Simulation summary

Formula	Case	Functional	Remark	Result
amorphous In2O3	W on In's site, mean over sites, Fermi level at the valence band's top, against bcc W and tetragonal In	r²SCAN	the same calculation in HSE06 failed its lab check; a learned potential made the glass	formation energy for q = +3 -5.48 eV
amorphous Ta₂O₅	Yb(Ta) defect, site-averaged, EF at VBM, μ from fcc Yb and bcc Ta	r²SCAN	the same calculation in HSE06 failed its lab check; a learned potential made the glass; a lower structure may be missing	formation energy for q = -2 5.07 eV